Simulation summary

| formula | functional | γ<sub>int</sub> [J/m^2] |
|---|---|---|
| Sc3CoC4 on diamond(110) | DFT (r2SCAN) | 3.37 |
| LaPd<sub>3</sub> on top of AlGaN<sub>2</sub> (0001) | DFT (r2SCAN) | 1.26 |
| YNi on GaN(0001) | DFT (r2SCAN) | 0.02 |
| Rh<sub>2</sub>Sb on top of InP (100) | DFT (r2SCAN) | 0.26 |
| RuO<sub>2</sub> on top of GaP (110) | DFT (r2SCAN) | -2.31 |
| Zr on top of GaSb (110) | DFT (r2SCAN) | -0.80 |
| ZrPd3 on 6H-SiC(000-1) | DFT (r2SCAN) | 1.44 |
| Al on top of GaAs (100) | DFT (r2SCAN) | 0.614 |
| AuGa<sub>2</sub> on top of InAlAs<sub>2</sub> (001) | DFT (r2SCAN) | 0.53 |
| NbSi<sub>2</sub> on top of CdS (10-10) | DFT (r2SCAN) | 1.51 |